Calculated properties

compound	space group	method	cell volume per atom [Å^3/atom]
CsHICl	Pm	r2SCAN+rVV10	39